Computed values

compound & space group & theory & result \\
\hline
Ti$_{2}$PdCu$_{2}$ & Immm, orthorhombic & DFT (r2SCAN) & mean surface energy of the equilibrium shape 1.85 J/m²; share of the equilibrium shape on its main form of face 30.6 %; flatness of the equilibrium shape 1.08; elongation of the equilibrium shape 1.01; formation energy of a 5 nm particle -0.047 eV per atom \\
La$_{4}$GeS$_{3}$ & I4/mmm, tetragonal & r2SCAN+rVV10 & mean surface energy of the equilibrium shape 0.83 J/m²; flatness of the equilibrium shape 1; elongation of the equilibrium shape 1.04; formation energy of a 5 nm particle -1.939 eV per atom \\